Task: estimate the PBEsol result for WV2O6 [P42/mnm] (remark: other calculations of this phase find no net moment).
Answer: magnetic moment 3.53 μB/formula unit

Q: What does rev-vdW-DF2 give for KCuSe2 [Pnma]?
A: The magnetic moment is 0.00 μB/formula unit.

Task: estimate the r²SCAN result for KMnBr4 [I41/a].
Answer: magnetic moment 0.00 μB/formula unit

Q: What does PBEsol give for Mn₃Fe₂Co [Cm, no. 8] (remark: another spin order may be lower)?
A: The magnetic moment is 9.21 μB/formula unit.

Task: estimate the r²SCAN result for Ba3CaSi8 [R32].
Answer: magnetic moment 0.00 μB/formula unit

Task: estimate the r²SCAN result for MnPtNi₄ [Cmmm, no. 65].
Answer: magnetic moment 6.96 μB/formula unit

Task: estimate the r²SCAN+rVV10 result for boron trioxide [Fdd2, no. 43].
Answer: magnetic moment 0.00 μB/formula unit

Q: What does r²SCAN give for Y₂TeSe₂ [R3̄m, no. 166]?
A: The magnetic moment is 0.00 μB/formula unit.

Task: estimate the r²SCAN result for NaCo₅CrS₇ [P3m1, no. 156].
Answer: magnetic moment 0.00 μB/formula unit

Task: estimate the r²SCAN result for LaY₂Pt [Cmcm, no. 63].
Answer: magnetic moment 1.05 μB/formula unit

Task: estimate the r²SCAN+U result for SrNi₂F₆ [P3̄1m, no. 162] (remark: the magnetic order is undecided).
Answer: magnetic moment 4.00 μB/formula unit

Task: estimate the WC result for MnFe₂Pt₂Pd₅ [P4mm, no. 99] (remark: another spin order may be lower).
Answer: magnetic moment 11.54 μB/formula unit

Task: estimate the r²SCAN result for PbZrO₄ [Cmmm, no. 65].
Answer: magnetic moment 0.00 μB/formula unit

Task: estimate the r²SCAN+rVV10 result for ScPtZn [Pnma].
Answer: magnetic moment 0.00 μB/formula unit

Task: estimate the r²SCAN+rVV10 result for TiBiRu₂O₆ [R3, no. 146] (remark: another spin order may be lower).
Answer: magnetic moment 0.99 μB/formula unit

Q: What does r²SCAN give for γ-tin nitride?
A: The magnetic moment is 0.00 μB/formula unit.

Q: What does PBE give for VZr [Pm3̄m, no. 221] (remark: not the ground state)?
A: The magnetic moment is 2.13 μB/formula unit.

Q: What does HSE06 give for SrGa₄As₄ [P3̄m1, no. 164]?
A: The magnetic moment is 0.00 μB/formula unit.

Task: estimate the HSE06 result for Be₄Te₃Se [P4̄m2, no. 115].
Answer: magnetic moment 0.00 μB/formula unit

Task: estimate the r²SCAN+U+rVV10 result for Rb₂CuCl₃F [Amm2, no. 38].
Answer: magnetic moment 0.00 μB/formula unit

Task: estimate the r²SCAN result for CsLiHgS₂ [Cmme, no. 67].
Answer: magnetic moment 0.00 μB/formula unit

Task: estimate the PBEsol result for Fe₆Ga₂N [P4/mmm, no. 123].
Answer: magnetic moment 9.06 μB/formula unit

Q: What does HSE06 give for Y₄Zr₃N₈ [P4₁32, no. 213]?
A: The magnetic moment is 0.00 μB/formula unit.

Q: What does mBEEF give for CsCl-type NpAs [Pm-3m]?
A: The magnetic moment is 4.0 μB/formula unit.